Computed values

Q: What does DFT (r2SCAN) give for Ti<sub>3</sub>Ir<sub>4</sub>Al<sub>8</sub> in Fm-3m, no. 225?
A: The DOS(E<sub>F</sub>) is 0.33 per eV per atom.

Q: What does DFT (r2SCAN) give for YZn<sub>2</sub>In in Pmma, no. 51?
A: The DOS(E<sub>F</sub>) is 0.33 per eV per atom.

Q: What does DFT (r2SCAN) give for TaCo<sub>4</sub>B<sub>2</sub> in Cmmm, no. 65?
A: The DOS(E<sub>F</sub>) is 0.51 per eV per atom.

Q: What does DFT (r2SCAN) give for Sc<sub>8</sub>CuIn<sub>3</sub> in P6<sub>3</sub>mc, no. 186?
A: The DOS(E<sub>F</sub>) is 0.74 per eV per atom.